DFT results

Within r2SCAN meta-GGA, CaAu2Si2 in I4/mmm is found to have a density of 8.63 g/cm³, an energy relative to competing phases of -3 meV per atom, an atomisation energy per atom of 4.15 eV atom⁻¹ and a total density of states (TDOS) at EF of 0.26 per eV per atom.